First-principles data

Task: estimate the r2SCAN+rVV10 result for Y4Bi2N (I4/mmm).
Answer: total spin magnetic moment with spin-orbit coupling 1.54 μB per formula unit

Task: estimate the r²SCAN result for cubic Ra₂GdSbO₆ (Fm-3m, no. 225).
Answer: me* (DOS) 0.21 m₀, 300 K effective density of conduction-band states NC 2.5e+18 cm^-3, CB1–CB2 separation within the CBM spin channel 1.37 eV, energy separation to the opposite-spin conduction band minimum 0.19 eV, effective mass of a hole (m*h) 2.8 m₀ and m*_DOS,h 13 m₀

Q: What does HSE06 give for monoclinic CsRbMoS₄ (P2₁/m, no. 11)?
A: The calculated energy band gap is 2.57 eV.

Task: estimate the r²SCAN result for tetragonal Zr₂MnGe₂ (P4/mbm, no. 127).
Answer: 450 nm reflectance 44 %, 550 nm reflectance 46 %, 633 nm reflectance 48 % and 650 nm reflectance 48 %

Q: What does r²SCAN give for monoclinic Cu₂In₂TeS₃ (C2, no. 5) (temperature: 300 K)?
A: The size of cubic forces relative to harmonic forces in per cent for classical thermal motion is 23, the four-phonon percentage of the total scattering rate of heat-carrying phonons is 17 and the 100 × κC/(κP + κC) is 2.

Q: What does optB86b-vdW give for monoclinic ScP₅ (P2₁/m, no. 11)?
A: The mean atomic volume is 18.4 Å³/atom.

Task: estimate the RPA@r2SCAN result for Tl2TeO2F4 (I4/m).
Answer: E_form -1.68 eV atom⁻¹

Q: What does r²SCAN give for monoclinic Ti₉N (C2/m, no. 12)?
A: The shear modulus is 64 GPa and the Young's modulus of elasticity is 165 GPa.